Computed values

r2SCAN predicts that the NiAs–Ge(110) interface has a specific interfacial energy of 0.71 J m-2.
r2SCAN gives the V2Ga5–GaN(000-1) interface a specific interfacial energy of 1.38 J m-2.
r2SCAN gives the Zr3Ir–AlN(000-1) interface a specific interfacial energy of 1.05 J m-2.
r2SCAN predicts that the Au2Ga–InAs(100) interface has a specific interfacial energy of 0.46 J m-2.